DFT results

Task: estimate the DFT-HSE06 result for Cs2LiInF6 [P63mc, No. 186].
Answer: theoretical least direct gap 7.68 eV

Q: What does DFT-HSE06 give for Rb2CdO2 [Pbcn]?
A: The theoretical least direct gap is 2.71 eV.

Task: estimate the DFT-HSE06 result for Zn2(NO3)Cl3 [C2].
Answer: theoretical least direct gap 5.65 eV

Task: estimate the DFT-HSE06 result for La2YCl9 [P63, No. 173].
Answer: theoretical least direct gap 6.25 eV, density 2.92 g/cm³ and energy above competing phases 64 meV/atom

Task: estimate the DFT-HSE06 result for Cs2In2Sb2O7 [P-3m1, No. 164].
Answer: theoretical least direct gap 4.42 eV

Q: What does r2SCAN+U give for Li4Fe3F12 [P1, No. 1]?
A: The theoretical least direct gap is 3.00 eV.

Task: estimate the DFT-r2SCAN result for ThAsBr [Pnma, No. 62].
Answer: theoretical least direct gap 2.06 eV

Q: What does DFT-HSE06 give for Na4V2O7 [P212121, No. 19]?
A: The theoretical least direct gap is 5.38 eV.

Q: What does DFT-HSE06 give for AgBi2AuS4 [C2/c, No. 15]?
A: The theoretical least direct gap is 1.67 eV.

Q: What does HSE06+D3 give for perovskite YTiO3 [Pnma]?
A: The theoretical least direct gap is 2.13 eV and the density is 5.48 g/cm³.
In experiments on it, the band gap is 1.0 eV (orthorhombic perovskite, Mott gap).

Task: estimate the DFT-HSE06 result for ordered Ba0.5Sr0.5F2 [P4/mmm, No. 123].
Answer: theoretical least direct gap 8.75 eV

Q: What does DFT-HSE06 give for BaCa2TiO5 [Immm]?
A: The theoretical least direct gap is 4.26 eV.

Q: What does DFT-r2SCAN give for CaGe(BO3)2 [P-31c, No. 163]?
A: The theoretical least direct gap is 5.17 eV.

Task: estimate the DFT-HSE06 result for SmInSe2 [R-3m, No. 166] (remark: 4f levels left out).
Answer: theoretical least direct gap 1.91 eV

Q: What does DFT-HSE06 give for ordered K0.5Na0.5NbO2 [R-3m, No. 166]?
A: The theoretical least direct gap is 2.44 eV.

Q: What does DFT-HSE06 give for SiSeS [I212121, No. 24]?
A: The theoretical least direct gap is 3.56 eV, the density is 3.13 g/cm³ and the energy above competing phases is 54 meV/atom.
Experiment gives SiSeS (phase not stated) a density of 2.63 g/cm³ (orthorhombic, shock-synthesised).

Q: What does DFT-r2SCAN give for GeNb2Te4 [P21/c, No. 14]?
A: The theoretical least direct gap is 0.36 eV.

Task: estimate the DFT-HSE06 result for ordered Na1.5Li0.5WO4 [P1, No. 1].
Answer: theoretical least direct gap 5.51 eV

Task: estimate the DFT-HSE06 result for nadorite (PbSbO2Cl).
Answer: theoretical least direct gap 2.80 eV

Q: What does DFT-HSE06 give for TlRhSn2S6 [P-31m, No. 162]?
A: The theoretical least direct gap is 2.19 eV.

Q: What does DFT-HSE06 give for CaAgBr3 [P-3m1, No. 164]?
A: The theoretical least direct gap is 3.10 eV.

Q: What does DFT-HSE06 give for LiAg2VO4 [I-4, No. 82]?
A: The theoretical least direct gap is 3.20 eV.

Q: What does r2SCAN0 give for LiYF4 [I41/a]?
A: The theoretical least direct gap is 11.67 eV, the density is 4.05 g/cm³ and the energy above competing phases is -8 meV/atom.
Measurements on LiYF4 (I41/a) find a band gap of 10.0 eV (scheelite) and a density of 3.968 g/cm³.

Q: What does DFT-HSE06 give for Na2MoO4 [Fd-3m]?
A: The theoretical least direct gap is 6.00 eV.
As measured, it has an optical gap of 4.57 eV (absorption edge from [F(R)hv]^2 plot, UV-Vis diffuse reflectance).